Computed values

crystal  symmetry  method  result
CdMnSe2  #166  MACE-MPA-0 (machine-learned potential)  cell volume V (hexagonal axes) 266.3 Å³; number of atoms in the cell 12; volume per atom 22.19 Å³
SiTeO4  Cmmm  PBE  volume of the conventional unit cell 134.9 Å³; number of atoms in the cell 12
Ni5GeAs  #123  HSE06  cell volume 82.78 Å³; number of formula units Z 1
CsCu2H3  #63  r²SCAN  unit cell volume 415.7 Å³; number of atoms in the cell 24
PbZn4S3Se2  #119  r²SCAN  cell volume V 465.5 Å³; number of atoms in the cell 20
Cd3Sc3P3SeS2  #8  PBEsol  cell volume (24 atoms) 609.2 Å³
RhPt  #141  PBEsol  volume of the unit cell 114.0 Å³; number of atoms in the cell 8
Zr3Mo3SiC5  #160  r²SCAN  unit cell volume (hexagonal axes) 443.5 Å³; number of formula units Z 3
MgTiTe2  #164  r²SCAN  volume of the unit cell 101.5 Å³; number of atoms in the cell 4; volume per atom 25.37 Å³
Sr2ZnSi  #38  r²SCAN  cell volume V (Z = 2) 237.8 Å³
AgBiPI  #160  PET-OMat-S (machine-learned potential)  unit cell volume (hexagonal axes) 329.2 Å³; number of formula units Z 3
Ag2In2SSe3  #5  HISS  unit cell volume 431.2 Å³; number of atoms in the cell 16
LiGaSi2As4  #121  HSE06  unit cell volume (16 atoms) 343.2 Å³
LiPd2Sb  #225  r²SCAN  cell volume V (16 atoms) 252.8 Å³
Heusler Co2MnSi  -  OFR2  conventional cell volume 172.3 Å³; number of atoms in the cell 16
HfWTi2O8  #47  PBEsol  volume of the conventional unit cell (Z = 1) 134.0 Å³
BiNO4  #39  rVV10  volume of the unit cell 326.9 Å³; number of atoms in the cell 24; volume per atom 13.62 Å³
RbAgS  #194  LDA  volume of the conventional unit cell (Z = 2) 148.7 Å³
borcarite Ca4Mg[B4O6(OH)6](CO3)2  -  r²SCAN+rVV10  unit cell volume 642.6 Å³; number of atoms in the cell 70
SrIr2Si2  #139  PET-OMAD-S (machine-learned potential)  unit cell volume 174.8 Å³; number of atoms in the cell 10; volume per atom 17.48 Å³
Pb2YSbO6  #225  r²SCAN  conventional cell volume 578.8 Å³; number of formula units Z 4
wolframite-type MgWO4  #13  r²SCAN0  unit cell volume (Z = 2) 128.6 Å³
MgGa2SnP4  #82  r²SCAN  unit-cell volume 359.5 Å³; number of atoms in the cell 16; volume per atom 22.47 Å³
PbSiOSe2  P212121  SevenNet-0 (machine-learned potential)  conventional cell volume 517.7 Å³; number of formula units Z 4
K2Ag2NpTe4  C2/m  r²SCAN+rVV10  conventional cell volume (Z = 2) 565.7 Å³; volume per atom 31.43 Å³
In10IrS10  #55  r²SCAN+rVV10  unit cell volume 1026 Å³; number of formula units Z 2; volume per atom 24.43 Å³
AgAl5  Pmmm  r²SCAN  unit cell volume (Z = 1) 97.30 Å³
NaHgIn  Pnma  r²SCAN  unit cell volume 310.8 Å³; number of atoms in the cell 12
1T-HfSe2  -  LDA  volume of the unit cell 69.63 Å³; number of atoms in the cell 3
C3H3S2I  Fmm2  r²SCAN+D4  unit cell volume (36 atoms) 721.4 Å³
CaAuN  #216  r²SCAN  volume of the unit cell (Z = 4) 198.2 Å³
TiTa3C2P2  #156  WC  conventional cell volume (Z = 1) 104.4 Å³